[DD-RSH-CAM] alpha′-gallium sesquisulfide (Cc), biaxially strained by +2.4% in the (001) plane, cell otherwise fixed: computed Eg (direct) = 3.506 eV [measured: unstrained Ga2S3 (Cc): band gap = 3.2 eV]
[DFT (r2SCAN)] AsB₂In₂N₃ (Imm2) (remark: doubtful: the gap is so narrow that the bands may be crossed or inverted): computed Eg (direct) = 0.118 eV
[hybrid DFT (HSE06)] Cs3Cd2Cl7 (I4/mmm): computed Eg (direct) = 4.265 eV
[HSE03] (110) Cl₆PdTl₂ surface (Fm-3m), 13.7 Å slab: computed Eg (direct) = 2.165 eV
[B3LYP] As₃Be₄Na (R-3m): computed Eg (direct) = 2.855 eV
[optB88-vdW] Hf₂SSe₅Zr (P3m1): computed Eg (direct) = 0.929 eV
[MS0] BeZnCd4Se6 (Cm), on the lattice of BeZnCd4S6: computed Eg (direct) = 1.893 eV
[hybrid DFT (HSE06)] AlNaTe₂ (I-42d): computed Eg (direct) = 3.135 eV